## Zr2TiPd4As4 in Pm, holes
r²SCAN with spin–orbit coupling results
remark: The undoped crystal's own electrons and holes change the coefficient by 10 μV/K or more up to 10²⁰ per cm³ at 300 K, up to 10²¹ at 600 K and up to 10²¹ at 900 K, and the second set's often at heavier doping and lower temperature too. Those values, of which some even have their sign reversed, hang on the overlap, and on giving electrons and holes the same relaxation time. r2SCAN can close a real gap. HSE06 gives these bands no gap
thermoelectric power (TEP) at 600 K with doping of 1e+18 per cubic centimetre: 1 uV/K
thermoelectric power (TEP) at 600 K with doping of 1e+19 per cubic centimetre: 2 uV/K
thermoelectric power (TEP) at 600 K with doping of 1e+20 per cubic centimetre: 5 uV/K
thermoelectric power (TEP) at 600 K with doping of 1e+21 per cubic centimetre: 30 uV/K

## tetragonal NbNiSi in #139, cell parameters taken from ZrNiSi
HSE06 results
electronic density of states near the Fermi level (within about 0.2 eV): 0.593 states/eV per atom

## monoclinic Na3NiCr2S6 in #12
r2SCAN results
calculated E_g^dir: 0.33 eV

## trigonal BaMg2BiSb in #156
r²SCAN and r²SCAN+rVV10 results
remark: signs depend on the cell's orientation
electronic part of the linear electro-optic coefficient r33: 0.53 pm/V
electronic part of the linear electro-optic coefficient r13: 0.14 pm/V
electronic part of the linear electro-optic coefficient r22: 0.20 pm/V
electronic part of the linear electro-optic coefficient r51: 0.14 pm/V

## tetragonal AgCu2AlSe4 in #121
r2SCAN results
electric field gradient V_zz at Ag: 1.56 ×10²¹ V/m²
quadrupole asymmetry parameter for silver: 0.00
electric field gradient V_zz at Cu: -0.03 ×10²¹ V/m²
electric field gradient V_zz at Al: -0.50 ×10²¹ V/m²
quadrupole asymmetry parameter for aluminum: 0.00
magnitude of the Al quadrupole coupling constant: 1.76 MHz

## cubic FeRuIrGe in #216
r2SCAN results
imaginary dielectric function ε_2 (interband only) at 3 eV: 21
imaginary dielectric function ε_2 (interband only) at 5 eV: 10

## cubic Y2(CO3)3 in #199
r2SCAN results
stiffness matrix element C11: 150 GPa
stiffness matrix element C12: 28.1 GPa
stiffness matrix element C44: 19.0 GPa

## orthorhombic KIO2Cl2 in #63
r²SCAN+rVV10 results
mean atoms-in-molecules (AIM) basin volume for K: 20.5 Å³
mean atoms-in-molecules (AIM) basin volume for I: 19.1 Å³
mean atoms-in-molecules (AIM) basin volume for Cl: 34.8 Å³
mean atoms-in-molecules (AIM) basin volume for O: 18.8 Å³

## tetragonal In2PdNi in #123, [001]–[100] shear strain: +6.75%
PET-OMat-S (machine-learned potential) results
lowest zone-center optical phonon frequency (negative if imaginary): 46.69 1/cm

## rhombohedral CaIn2SnO6 in #146
r2SCAN results
Ca-projected mean phonon frequency: 241 1/cm
In-projected mean phonon frequency: 170 1/cm
Sn-projected mean phonon frequency: 209 1/cm
O-projected mean phonon frequency: 426 1/cm

## orthorhombic Ti4CO in #74
r2SCAN results
rigidity modulus: 92 GPa
modulus of elasticity: 233 GPa

## rhombohedral GdZnPO in #166
r2SCAN results
average volume per atom: 17 Å3/atom

## cubic Sc3InO in #221
r2SCAN results
formation energy: -1.6 eV per atom

## TiVN2 in P4/mmm, at 300 K
r2SCAN results
remark: metallic, and in good metals electrons carry most of the heat; the lattice part leaves out scattering by electrons, so may be too high
κ_lat: 36 W/(m·K)
κ_L (isotopically pure): 38 W/(m·K)
lattice thermal conductivity κ_L for 100 nm grains: 16 W/(m·K)
phonon thermal diffusivity: 11 mm²/s
isochoric heat capacity Cv: 3.31 MJ/(m³ K)
heat-capacity-weighted anharmonic linewidth (% of frequency): 1.0

## hexagonal CrPdAs in #189
r²SCAN with spin–orbit coupling results
orbital magnetic moment of palladium with spins along c: 0.006 Bohr magnetons
m_L(Pd) with spins along the a direction: 0.014 Bohr magnetons

## monoclinic KBa2PuO6 in #14
r²SCAN+U results
absolute local spin moment on Pu including SOC: 1.14 Bohr magnetons
total spin moment M_spin with spin–orbit coupling (SOC): 0.97 μB per formula unit